Q: What does r2SCAN+U give for Mn2 O9 Ra3 Ru1 (R3m)?
A: The n-type DOS effective mass is 14 m0, the conduction-band effective DOS at 300 K is 1.3e+21 per cm³, the splitting between the lowest CB and the next like-spin CB is 0.02 eV, the effective mass of a hole (m*h) is 7.8 m0, the m*_DOS,h is 7.2 m0 and the VB effective density of states at 300 K is 4.8e+20 per cm³.

Task: estimate the HSE06 result for Cd2 Hg2 Se1 Te3 (P3m1) (superlattice period 2 + 2).
Answer: calculated band gap 0.49 eV

Q: What does r2SCAN give for Cd1 In2 S4 (Imma)?
A: The shear elastic modulus is 24 GPa and the modulus of elasticity in tension is 66 GPa.

Q: What does r2SCAN give for Be13 Ca1 (Fm-3c)?
A: The (1/ρ)(dρ/dT) at 300 K is 0.58 % per K, the resistivity ρ at T = 77 K is 0.33 uOhm cm, the 300 K resistivity of a 8 nm line along the most conductive of the three axes is 55 uOhm cm, the current-weighted MFP at 300 K is 22 nm, the Drude lifetime τD at T = 300 K is 33 fs and the electron thermal conductivity ke at 300 K (WF law) is 46 W/m-K.

Q: What does r2SCAN+rVV10 give for C35H38O5 (P1)?
A: The shortest H–O bond length is 0.97 Å, the shortest C–H bond length is 1.08 Å, the shortest C–O bond length is 1.23 Å and the NN C–C separation is 1.39 Å.

Task: estimate the r2SCAN, with a whole hole result for As2 Dy1 K3 S8 (C2/c) (element: S, hole: whole).
Answer: first inflection point of the S K-edge with a full core hole 2469.8 eV, S K-edge first-peak energy with a full core hole 2470.3 eV, full-core-hole (FCH) S 1s photoabsorption cross section at the lowest-energy peak 0.134 Mb and photon energy of the most intense S 1s NEXAFS resonance with a full core hole 2470.3 eV

Q: What does PET-MAD-S 1.6 (machine-learned potential) give for Cu1 Pd1 S4 V2 (P-3m1)?
A: The wavenumber of the lowest-lying optical phonon at the Brillouin zone centre (negative if imaginary) is 35.01 cm^-1.

Q: What does r2SCAN+rVV10 give for Cl6 Mg1 Rb4 (R-3c)?
A: The phonon frequency ω of the strongest Raman-active mode with ω > 50 cm⁻¹ is 213 cm^-1, the dS/dΩ of the strongest Raman line with ω > 50 cm⁻¹ is 15.0 10⁻⁹ per cm and steradian, the Raman efficiency summed over all non-longitudinal modes above 50 cm⁻¹ is 34.8 10⁻⁹ per cm and steradian, the integrated intensity of the strongest Raman mode normalized to the total spectral area is 43 % and the maximum zone-center phonon frequency without the nonanalytic correction is 258 cm^-1.

Q: What does r2SCAN+rVV10 give for Hg1 I1 In1 S1 (P3m1)?
A: The formation energy per atom is -0.47 eV per atom.

Task: estimate the r2SCAN result for Zr6Ti12O (R-3m) (remark: metallic, and in good metals electrons carry most of the heat).
Answer: bulk/shear modulus ratio 2.53, longitudinal sound velocity vL 5.61 km s⁻¹, transverse wave speed cT 2.85 km s⁻¹, average sound velocity 3.20 km s⁻¹, Debye temperature TD 360 K and κL,min 0.90 W/m-K

Q: What does HSE06 give for Cu1 Dy1 Sn1 (P63/mmc)?
A: The σa/τ (undoped, 300 K) is 280 ×10¹⁸ per Ω m s, the σa/τ (undoped, 600 K) is 280 ×10¹⁸ per Ω m s, the σa/τ (undoped, 900 K) is 280 ×10¹⁸ per Ω m s, the undoped conductivity σ along lattice vector c divided by scattering time τ at 300 K is 120 ×10¹⁸ per Ω m s, the undoped conductivity σ along lattice vector c divided by scattering time τ at 600 K is 120 ×10¹⁸ per Ω m s and the undoped conductivity σ along lattice vector c divided by scattering time τ at 900 K is 120 ×10¹⁸ per Ω m s.

Q: What does r2SCAN give for Sr2FeCrAsO3 (P4/nmm)?
A: The electric field gradient Vzz at Fe is -1.95 ×10²¹ V/m², the EFG asymmetry (Fe) is 0.03, the electric field gradient Vzz at Cr is 6.03 ×10²¹ V/m², the EFG asymmetry (Cr) is 0.03, the absolute value of eQV_zz/h at the chromium nucleus is 21.9 MHz and the highest nuclear quadrupole resonance frequency of chromium is 10.9 MHz.